crystal; symmetry; theory; density of states within about 0.2 eV of the Fermi energy [states/eV per atom]; isotropic shear modulus μ (Hill approximation) [GPa]; VRH-averaged elastic modulus E [GPa]; intraband plasma frequency ω_p (isotropic average) [eV]; (ρλ)_avg over directions [10⁻¹⁶ Ω m²]; Poisson's ratio (Hill)
TiMo2NbC2; Pm; GGA-PBEsol; 0.414; 125.2; 320.1; 3.571; 16.29; 0.278